{"formula": "AlGaTe3", "sg": "No. 9", "xc": "first-order quasi-harmonic phonons in HSE06 (with r2SCAN's k-mesh correction)", "Reuss bulk modulus at 300 K by HSE06 [GPa]": 23.4, "mean linear thermal expansion at 300 K by HSE06 [10⁻⁶/K]": 10.3, "mean Grüneisen parameter at 300 K by HSE06": 0.62, "heat capacity at constant pressure at 300 K by HSE06 [J/(mol K)]": 118.5, "thermal pressure coefficient at 300 K by HSE06 [MPa/K]": 0.75, "volume at 300 K with vibrations by HSE06 [Å³ per atom]": 32.59}
{"formula": "ordered Sn0.25Si0.25Ge0.5", "sg": "No. 115", "xc": "PBEsol", "lowest optical phonon at the zone centre (negative if imaginary) [cm⁻¹]": 64.68, "mean linear thermal expansion coefficient at 300 K [10⁻⁶/K]": 5.144, "thermal expansion coefficient across the c axis at 300 K [10⁻⁶/K]": 4.926, "thermal expansion coefficient along the c axis at 300 K [10⁻⁶/K]": 5.582, "mean Grüneisen parameter at 300 K": 0.646, "heat capacity at constant pressure at 300 K [J/(mol K)]": 22.85}
{"formula": "a-WNiN (atomic ratio W:Ni:N = 49:30:21)", "xc": "r²SCAN", "remark": "a learned potential made the glass", "states at Fermi level [per eV per atom]": 0.60, "bare Sommerfeld coefficient [×10⁻⁴ k_B/K per atom]": 1.7}
{"formula": "La12Ni5In", "sg": "Immm", "xc": "r²SCAN", "energy above hull [meV/atom]": 0.0, "cohesive energy [eV/atom]": 4.32, "states at Fermi level [per eV per atom]": 0.89, "unenhanced Sommerfeld coefficient [mJ/(mol K²)]": 37.6, "density [g/cm³]": 6.59}